Simulation summary

We ran r²SCAN on Sr3Tb2Si3O12 (Pnma) and found that its unit cell volume (Z = 4) is 1118 Å³.
When Sc2GeSe (I41/amd) is calculated with r²SCAN, the unit cell volume (16 atoms) is 332.2 Å³.